First-principles data

TiRhAl in P3m1, no. 156 / PBE / conventional cell volume (3 atoms) 46.26 Å³
ilmenite-type zinc metasilicate in R-3, no. 148 / HSE06 / conventional cell volume (hexagonal axes) 269.2 Å³ / number of formula units Z 6 / volume per atom 8.974 Å³
Y₄CSe₃ in Cmmm, no. 65 / r²SCAN / conventional cell volume 355.5 Å³ / number of atoms in the cell 16 / volume per atom 22.22 Å³
Sr₂Ag₄GaSn₃ in P-4m2, no. 115 / r²SCAN / conventional cell volume 245.5 Å³ / number of formula units Z 1 / volume per atom 24.55 Å³
HfNb in R-3m, no. 166 / PBE / conventional cell volume (hexagonal axes, Z = 3) 122.4 Å³
Ti₂Rh₅Al in Pbam, no. 55 / r²SCAN / conventional cell volume 222.9 Å³ / number of formula units Z 2
Tl2MgCl4 in I4/mmm / r²SCAN / conventional cell volume 391.3 Å³ / number of formula units Z 2 / volume per atom 27.95 Å³
TiIrPtFe in Pmmm, no. 47 / PBEsol / conventional cell volume (Z = 1) 54.49 Å³ / volume per atom 13.62 Å³
ScCoBO4 in Pmc21 / PBE+U / conventional cell volume (28 atoms) 296.8 Å³ / volume per atom 10.60 Å³
CsPd₄CdP₂ in P4/mmm, no. 123 / r²SCAN / conventional cell volume (Z = 1) 178.8 Å³ / volume per atom 22.35 Å³
Os₂Si₃ (osmium sesquisilicide) in Pbcn, no. 60 / revTPSS / conventional cell volume 553.6 Å³ / number of atoms in the cell 40
PdPtTe₂ in P2₁/m, no. 11 / PET-OMAD-S (machine-learned potential) / conventional cell volume (8 atoms) 177.5 Å³ / volume per atom 22.18 Å³